First-principles data

When Co6ZrNiGe5 in P-6m2 is calculated with rev-vdW-DF2, the magnetic moment is 0.45 μB/formula unit. When V4AlSiC2 in P-6m2 is calculated with DFT (r2SCAN), the total magnetic moment per formula unit is 0.00 μB. When MnBi2O6 in P-31m is calculated with HSEsol (remark: not the ground state), the magnetic moment is 3.15 μB per formula unit. When cubic MoMnFeZn in #216 is calculated with DFT (r2SCAN) (remark: doubtful; another spin order may be lower), the magnetic moment is 5.09 μB per formula unit. We ran DFT (r2SCAN) on Y4MnGe8 in Pmm2 and found that its total magnetic moment is 0.00 μB/formula unit. We ran DFT (r2SCAN) on tetragonal Zr2Ru2SbTe in #115 and found that its net magnetic moment per formula unit is 0.00 μB. When cubic MnRhNiPb in #216 is calculated with DFT (r2SCAN) (remark: another spin order may be lower), the magnetic moment is 5.00 μB per formula unit. We ran r2SCAN+U on Sr10Cu5W4MoO30 in I4/m and found that its total spin moment is 0.00 μB per formula unit. When monoclinic RePt3S6Se2 in #10 is calculated with PBE+D3(BJ) (remark: another spin order may be lower), the magnetic moment is 1.63 μB per formula unit. When trigonal WReS3Se in #156 is calculated with rSCAN (remark: another spin order may be lower), the total spin moment is 0.76 μB per formula unit. We ran DFT (r2SCAN) on orthorhombic BaCuScS3 in #63 and found that its net moment is 0.00 μB/formula unit. When cubic MnFeNiGa in #216 is calculated with WC, the net magnetic moment is 4.02 μB/formula unit. When rhombohedral CoNi3Ga in #166 is calculated with DFT (r2SCAN), the magnetic moment per formula unit is 2.58 μB. We ran r2SCANh on trigonal CaMg2Zn3P4 in #164 and found that its magnetic moment is 0.00 μB per formula unit. We ran DFT (r2SCAN) on tetragonal KCo2As2 in #139 and found that its total magnetic moment is 0.00 μB/formula unit. When rhombohedral LiVF3 in #161 is calculated with DFT (r2SCAN), the total magnetic moment is 3.0 μB/formula unit.